First-principles data

BEEF-vdW gives ZrPt3Si2 (P6/mmm, no. 191) a conventional cell volume (6 atoms) of 99.49 Å³ and a volume per atom of 16.58 Å³. GGA-PBE predicts that SiGe3O8 (P3m1, no. 156) has a unit cell volume of 248.3 Å³, a number of formula units Z of 1 and a volume per atom of 20.70 Å³.